{"formula": "RbLiPu2Se4", "sg": "Cmcm", "xc": "r²SCAN+rVV10", "Pu-site μ_spin magnitude (incl. SOC) [μB]": 4.64}
{"formula": "K2MgTe6U2", "sg": "C2/m, monoclinic", "xc": "r²SCAN+rVV10", "U-site μ_spin magnitude (incl. SOC) [μB]": 2.06, "net spin moment μS from a spin-orbit calculation [μB per formula unit]": 3.83}